First-principles data

r2SCAN+rVV10 run on cubic TiW (110) [bcc (110)] on cubic ZnTe (110) finished: shortest distance across = 2.57 Å, interface dipole = 0.875 eV
r2SCAN+rVV10 run on cubic C (100) on hexagonal GaN (11-20) finished: shortest distance across = 1.28 Å
r2SCAN+rVV10 run on P6/mmm ZrB2(10-11) on I4/mcm SrS2(001) finished: shortest distance across = 1.87 Å, interface dipole = -1.16 eV
r2SCAN+rVV10 run on Pm-3m TiIr3(100) on Fm-3m CaS(100) finished: shortest distance across = 2.58 Å, interface dipole = 2.57 eV
r2SCAN+rVV10 run on C49 ZrSi2 (010) on tetragonal WO3 (001) finished: shortest distance across = 2.11 Å
r2SCAN+rVV10 run on Fm-3m ZrB12(100) on F-43m AlP(110) finished: shortest distance across = 1.95 Å, interface dipole = 0.000597 eV
r2SCAN+rVV10 run on hexagonal WN (0001) on cubic BaTe (100) finished: shortest distance across = 2.81 Å, interface dipole = 2.68 eV
r2SCAN+rVV10 run on full-Heusler Co2MnGe (100) on B1 MgO (100) finished: shortest distance across = 2.01 Å, interface dipole = 1.76 eV
r2SCAN+rVV10 run on Fm-3m ScAs(100) on Fd-3m Ge(100) finished: shortest distance across = 2.62 Å, interface dipole = -0.43 eV
r2SCAN+rVV10 run on hexagonal Ti (10-10) on orthorhombic RuGa2 (010) finished: shortest distance across = 2.50 Å, interface dipole = -0.89 eV
r2SCAN+rVV10 run on Fm-3m HfC(100) on Fm-3m RbF(100) finished: shortest distance across = 2.18 Å, interface dipole = 2.54 eV
r2SCAN+rVV10 run on chalcopyrite-type ZnSnSb2 (100) on cubic InAs (100), coincidence cell 3 finished: shortest distance across = 2.47 Å
r2SCAN+rVV10 run on hexagonal Ti (10-10) on monoclinic Lu2SiO5 (20-1) finished: shortest distance across = 1.93 Å, interface dipole = 1.21 eV
r2SCAN+rVV10 run on R-3m PdCoO2(01-15) on I222 Ag2BaSnSe4(010) finished: shortest distance across = 2.39 Å, interface dipole = -0.75 eV
r2SCAN+rVV10 run on P3221 SiO2(10-10) on I-42d CuInSe2(101) finished: shortest distance across = 2.00 Å
r2SCAN+rVV10 run on orthorhombic PdP2O6 (010) on cubic GaAs (100) finished: shortest distance across = 1.93 Å